{"compound": "antifluorite Rb2Se", "space_group": "Fm-3m", "method": "r2SCAN", "electron band mass [m0]": 0.33}
{"compound": "Ga2AlP2Sb", "space_group": "#8", "method": "PBEsol", "electron band mass [m0]": 0.23}
{"compound": "RbFeSe2", "space_group": "I-42d", "method": "r²SCAN+rVV10", "electron band mass [m0]": 2.16}
{"compound": "ordered Ga0.5Al0.5N", "space_group": "#160", "method": "PBE", "electron band mass [m0]": 0.21}
{"compound": "wurtzite AlP", "space_group": "P63mc", "method": "PBEsol", "electron band mass [m0]": 0.32}
{"compound": "orthorhombic BaCl2", "space_group": "#62", "method": "LDA", "electron band mass [m0]": 0.64}
{"compound": "ordered Ge0.25Si0.75", "space_group": "#156", "system": "+0.8% biaxial strain parallel to (0001)", "method": "WC", "electron band mass [m0]": 0.26}
{"compound": "griceite (LiF)", "method": "LDA", "electron band mass [m0]": 0.91}
{"compound": "TlIn3I4", "space_group": "Pmm2", "method": "r²SCAN+rVV10", "electron band mass [m0]": 0.26}
{"compound": "BeZnSTe", "space_group": "#8", "method": "PBEsol", "remark": "doubtful", "electron band mass [m0]": 0.37}
{"compound": "KMgH3", "space_group": "#221", "system": "[111] axis strained uniaxially by -2.25%", "method": "PBE+D3(BJ)", "electron band mass [m0]": 0.36}
{"compound": "zinc-blende GaN", "space_group": "F-43m", "method": "PBE", "electron band mass [m0]": 0.16, "measured": "electron mass 0.15 m_e (zincblende)"}
{"compound": "CaMg2Bi2", "space_group": "#164", "system": "external pressure of 2 GPa", "method": "LDA", "electron band mass [m0]": 0.28}
{"compound": "antifluorite Li2O", "method": "r2SCAN", "electron band mass [m0]": 0.51}
{"compound": "Sr2ZnN2", "space_group": "#139", "system": "using the Ca2ZnN2 cell parameters", "method": "PBE+D3(BJ)", "remark": "doubtful", "electron band mass [m0]": 1.06}
{"compound": "CuSnTaS5", "space_group": "#11", "method": "r²SCAN+rVV10", "electron band mass [m0]": 0.57}